Calculated properties

crystal & space group & theory & remark & result \\
\hline
ordered Hg$_{0.5}$Mg$_{0.5}$Se & P6$_3$mc & SevenNet-l3i5 (machine-learned potential) & - & unit cell volume 232.4 Å³; number of atoms in the cell 8 \\
LiCuSb & P6$_3$mc & PBEsol & - & unit cell volume 104.9 Å³; number of atoms in the cell 6 \\
YNi$_4$Zn$_8$ & I4/mmm & r2SCAN & - & unit cell volume 356.7 Å³; number of atoms in the cell 26; volume per atom 13.72 Å³ \\
HfMnO4 & P2/c & HSE06 & not the ground state & unit cell volume (12 atoms) 122.7 Å³; volume per atom 10.23 Å³ \\
MgIn$_2$N$_2$ & R$\bar{3}$m & r2SCAN & - & unit-cell volume (hexagonal axes, 15 atoms) 218.4 Å³; volume per atom 14.56 Å³ \\
Ti$_2$SnGeO$_8$ & Immm & SevenNet-l3i5+D3(BJ) (machine-learned potential) & - & unit cell volume 258.3 Å³; number of atoms in the cell 24; volume per atom 10.76 Å³ \\
Rb$_2$Li$_{14}$Pb$_3$O$_{14}$ & Immm & r2SCAN & - & cell volume V 742.5 Å³; number of formula units Z 2 \\
KMnHCl$_2$ & P4/mmm & r²SCAN+U+rVV10 & - & cell volume (5 atoms) 101.4 Å³ \\
Mn$_7$F$_{18}$ & R$\bar{3}$ & r²SCAN+U+rVV10 & - & volume of the conventional unit cell (hexagonal axes, 75 atoms) 964.5 Å³; volume per atom 12.86 Å³ \\
Sr2Zn2HgAl & P-6m2 & r2SCAN & - & cell volume (Z = 1) 159.1 Å³ \\
Ti$_3$Pd$_2$AuBN$_2$ & P3m1 & r2SCAN & - & unit cell volume 214.7 Å³; number of atoms in the cell 18 \\
Ba2GaTaO6 & Fm-3m & MACE-MPA-0 (machine-learned potential) & - & unit cell volume (Z = 4) 542.5 Å³ \\